Task: estimate the MACE-MPA-0 (machine-learned potential) result for NbTaCo (Imma).
Answer: unit cell volume (12 atoms) 190.2 Å³ and volume per atom 15.85 Å³

Task: estimate the r²SCAN result for Sr4Cd3AgIn4 (Pm).
Answer: unit cell volume 346.2 Å³ and number of atoms in the cell 12

Task: estimate the PET-OMat-S (machine-learned potential) result for TaAs2 (I4/mmm).
Answer: unit-cell volume (6 atoms) 102.1 Å³

Q: What does r²SCAN+rVV10 give for C17H12N2 (P-1)?
A: The unit-cell volume is 606.4 Å³, the number of formula units Z is 2 and the volume per atom is 9.780 Å³.

Q: What does r²SCAN+rVV10 give for Cs4Mg7Sb14 (P23)?
A: The conventional cell volume is 1748 Å³ and the number of atoms in the cell is 50.

Q: What does r²SCAN give for Sm3Ga2 (I4/mcm)?
A: The unit cell volume is 2130 Å³ and the number of atoms in the cell is 80.

Q: What does PET-OMat-S (machine-learned potential) give for TiVC2 (R-3m)?
A: The cell volume (hexagonal axes, Z = 3) is 114.7 Å³.

Task: estimate the r²SCAN result for Mn2W7 (P-3m1).
Answer: unit cell volume 138.1 Å³ and number of atoms in the cell 9

Task: estimate the PBEsol result for Ba2Fe2OSe2Cl2 (I4/mmm).
Answer: cell volume V (Z = 2) 381.6 Å³

Task: estimate the PET-OMAD-S (machine-learned potential) result for Au2Sn (P6_3/mmc).
Answer: unit cell volume (Z = 2) 117.6 Å³ and volume per atom 19.59 Å³

Task: estimate the PBEsol result for MgIn3As3Te (C2/m).
Answer: unit-cell volume 1862 Å³ and number of atoms in the cell 64

Q: What does LDA give for Ca2Ag2SeTeF2 (P4mm)?
A: The unit cell volume is 144.7 Å³ and the number of formula units Z is 1.

Task: estimate the PET-OMat-S (machine-learned potential) result for ordered W0.125Mo0.875 (P2/m).
Answer: cell volume (8 atoms) 126.7 Å³ and volume per atom 15.84 Å³

Task: estimate the PBEsol result for U4B3C5 (Pmm2).
Answer: unit cell volume 135.3 Å³, number of formula units Z 1 and volume per atom 11.27 Å³

Task: estimate the HSE06 result for MgCoTi2O6 (R3).
Answer: unit-cell volume (hexagonal axes, 30 atoms) 306.6 Å³ and volume per atom 10.22 Å³

Q: What does r²SCAN+D3 give for YCu2 (Imma)?
A: The unit cell volume (Z = 4) is 206.9 Å³.

Q: What does PBEsol give for K4MgMoN4 (Pban)?
A: The unit-cell volume is 365.8 Å³ and the number of formula units Z is 2.

Q: What does r²SCAN give for HfV4Mo5 (P4/mmm)?
A: The unit-cell volume is 150.5 Å³ and the number of formula units Z is 1.

Task: estimate the PET-OMat (a learned potential that was trained on PBE), at its own relaxed structure and not DFT's result for Mg2Si (Fm-3m).
Answer: conventional cell volume 258.0 Å³, number of formula units Z 4 and volume per atom 21.50 Å³

Task: estimate the HSE06 result for Sr2Pd3ZnAl2Ga2 (I2_12_12_1).
Answer: unit-cell volume 814.6 Å³ and number of atoms in the cell 40

Task: estimate the r²SCAN result for Gd3In5O12 (R-3).
Answer: volume of the conventional unit cell (hexagonal axes) 1691 Å³ and number of atoms in the cell 120

Q: What does r²SCAN+rVV10 give for Y6As3TeSe2 (C2/m)?
A: The unit cell volume is 599.8 Å³, the number of atoms in the cell is 24 and the volume per atom is 24.99 Å³.

Task: estimate the r²SCAN result for Ag2S (P2_12_12_1).
Answer: unit cell volume (12 atoms) 219.5 Å³

Task: estimate the PBEsol result for AlB2-type TaB2.
Answer: conventional cell volume 27.15 Å³, number of formula units Z 1 and volume per atom 9.050 Å³